First-principles data

We ran r²SCAN on Ba₂CaZn₆ (P6/mmm, No. 191) and found that its per-atom electron population of the occupied Ba(5p) states is 6.0, its occupied Ba 5p band center relative to the Fermi level is -13.76 eV, its per-atom electron population of the occupied Zn(3d) states is 10 and its occupied Zn 3d band center relative to the Fermi level is -7.35 eV.
We ran r²SCAN on Y₂NiZn₅ (Cmcm, No. 63) and found that its ε_2^inter(3 eV) is 8.2 and its ε_2^inter(5 eV) is 6.6.
When Rh₅Pt₄Ga₄ (I4/m, No. 87) is calculated with r²SCAN, the ε_1 at 633 nm is -7.4 and the Im(ε) at 633 nm is 25.
We ran r²SCAN+SOC on beta-V2O5 (P21/m) and found that its thermoelectric power of the undoped crystal at 900 K with density-of-states scattering is -972 uV/K.
When Ge at the Se position (6-fold site) in Sb₂Se₂Te (R3m, No. 160) (1 of 14 replaced) is calculated with LDA, the calculated E_LUMO − E_HOMO is 0.000 eV.
We ran r²SCAN on NbMoGe₄ (C2/m, No. 12) and found that its bulk elastic modulus is 163 GPa.
When PtAlSi (P4/nmm) is calculated with MS2 (remark: doubtful: it includes the strain energy of another functional's geometry), the ΔE_f is -0.57 eV atom⁻¹.
When Cs₄YNp₃S₈ (R3̄m, No. 166) is calculated with r²SCAN+rVV10, the average volume per atom is 30.0 Å³ per atom.
We ran GGA-PBEsol on CdIn₄P₄Se (R3m, No. 160) (keeping the CdGa₄P₄Se lattice) and found that its calculated minimum vertical band gap is 1.174 eV.
When Ta₄GaSi (P4/mcc, No. 124) is calculated with r²SCAN, the unscreened Drude plasma frequency ħω_p is 3.42 eV, the smallest principal value of unscreened ħω_p is 2.62 eV, the solar absorptance at zero transmittance is 45 %, the luminous transmittance T_lum for a 10 nm thin film is 19 % and the mean imaginary dielectric constant ε₂ due to interband transitions at wavelengths of 800 to 2500 nm is 28.
When Ga₃O₃(AsO₄) (R3m, No. 160) is calculated with r²SCAN, the dominant Raman mode frequency is 967 cm^-1, the % of total integrated Raman intensity in the dominant peak is 26, the scattering efficiency per unit path length and solid angle of the strongest Raman peak is 74 ×10⁻⁹ per cm per sr, the summed Raman efficiency ΣS_i (all peaks) is 280 ×10⁻⁹ per cm per sr and the average ion-clamped dielectric constant is 3.46.
When Fr₂MoBr₆ (Fm3̄m, No. 225) is calculated with r²SCAN+U+rVV10, the principal component of the electric field gradient at the francium site is 3.14 ×10²¹ V/m², the η of the EFG at Fr is 0.00, the principal component of the electric field gradient at the molybdenum site is 14.7 ×10²¹ V/m², the η of the EFG at Mo is 0.00, the Mo quadrupolar coupling constant C_Q (absolute value) is 7.84 MHz and the highest-frequency Mo NQR line is 2.35 MHz.
When SrCoPuO₆ (P3̄1c, No. 163) is calculated with r²SCAN+U, the on-site magnetic moment m_Pu is 1.31 Bohr magnetons and the on-site magnetic moment m_O is -0.09 Bohr magnetons.
We ran r²SCAN+SOC on Ba₄Bi₂O (I4/mmm, No. 139) (remark: The undoped crystal's own electrons and holes change the coefficient by 10 μV/K or more up to 10¹⁸ per cm³ at 600 K and up to 10¹⁹ at 900 K, and the second set's often at heavier doping and lower temperature too. Those values hang on the gap, and on giving electrons and holes the same relaxation time. r2SCAN usually makes a gap too narrow. HSE06 gives these bands a gap of 0.48 eV) and found that its carrier concentration n = p in the undoped material at 300 K is 3.5e+15 cm⁻³, its carrier concentration n = p in the undoped material at 600 K is 3.9e+17 cm⁻³ and its carrier concentration n = p in the undoped material at 900 K is 2.9e+18 cm⁻³.
When TaRu3 (Pm-3m) is calculated with r²SCAN, the principal component of the electric field gradient at the tantalum site is 0.00 ×10²¹ V/m², the principal component of the electric field gradient at the ruthenium site is -0.16 ×10²¹ V/m², the η of the EFG at Ru is 0.00, the Ru quadrupolar coupling constant C_Q (absolute value) is 1.83 MHz and the highest-frequency Ru NQR line is 0.550 MHz.
When C₁₀H₈Cl₂F₂N₂Pt (P1̄, No. 2) is calculated with optPBE-vdW, the CBM effective mass is 2.56 mₑ.
We ran r²SCAN on SiS₂ (silicon(IV) sulfide) (Pna2₁, No. 33) (T/K = 600) and found that its lattice thermal conductivity κ_L of an individual 100 nm crystallite along the a axis is 2.6 W/(m K), its b-axis lattice thermal conductivity of a single 100 nm grain is 2.0 W/(m K) and its lattice thermal conductivity κ_L of an individual 100 nm crystallite along the c axis is 2.9 W/(m K).
When Ta at the Ti position (site 2 of 3) in Ti₅In₆ (C2/m, No. 12) (1 of 15 replaced) is calculated with rev-vdW-DF2, the mean density of states in a window of roughly ±0.4 eV centred on E_F is 0.823 states/eV per atom.
We ran r²SCAN on SrAu₂In₂ (P4/nmm, No. 129) and found that its ε_2^inter(0.5 eV) is 92, its ε_2^inter(0.75 eV) is 37, its ε_2^inter(1 eV) is 33, its ε_2^inter(1.25 eV) is 25, its ε_2^inter(1.5 eV) is 24 and its ε_2^inter(2 eV) is 15.
We ran r²SCAN+rVV10 on Immm Ti3B4(001) on I41md NbAs(001) and found that its closest atomic contact across the interface is 2.45 angstrom.
We ran LDA on NbMnRuGa (F4̄3m, No. 216) (under biaxial strain of -1.5% in the (001) plane) and found that its average volume per atom is 13.2 Å³ per atom.
We ran r²SCAN on BaEr₄Si₅O₁₇ (P2₁/m, No. 11) (remark: 4f levels left out) and found that its E_hull is 0.0 meV/atom and its theoretical density is 5.72 g/cm^3.
We ran r²SCAN on CsOsO3N (Pnma) and found that its ratio of bulk to shear moduli (K/G) is 3.66, its longitudinal sound velocity v_L is 2.15 km s⁻¹, its speed of sound (transverse waves) is 0.96 km s⁻¹, its mean sound velocity v_m is 1.08 km s⁻¹, its Debye temperature is 118 K and its minimum lattice thermal conductivity κ_min is 0.30 W/(m K).
We ran SOGGA on SrRh₄P₃ (P4/mmm, No. 123) and found that its ΔE_f is -0.94 eV atom⁻¹.